DFT results

- triclinic Zn3V4(PO4)6 (space group P-1, triclinic): r2SCAN+U and HSE06 highest polar longitudinal frequency 1257 cm-1